Calculated properties

Cu3O [P-31m] by PBEsol => unit-cell volume (8 atoms) 84.48 Å³
Nb3Pt4Ga2 [C2/m] by r2SCAN => unit-cell volume (Z = 2) 281.7 Å³
bcc Sn [Im-3m] by OFR2 => unit-cell volume (2 atoms) 52.28 Å³, volume per atom 26.14 Å³
CaAuSb [P63/mmc] by r2SCAN => unit-cell volume (Z = 2) 153.8 Å³
RbCu3O2 [C2/c] by PBEsol => unit-cell volume 486.2 Å³, number of atoms in the cell 24
barium platinum vanadium oxide (Ba3PtVO6) [R-3c] by PBE+U => unit-cell volume (hexagonal axes) 1049 Å³, number of atoms in the cell 66, volume per atom 15.89 Å³
ZrHfYLiO6 [I-4] by PBE => unit-cell volume 259.7 Å³, number of formula units Z 2
tin telluride (Sn2Te3) [P-1] by r2SCAN+rVV10 => unit-cell volume (Z = 2) 338.1 Å³, volume per atom 33.81 Å³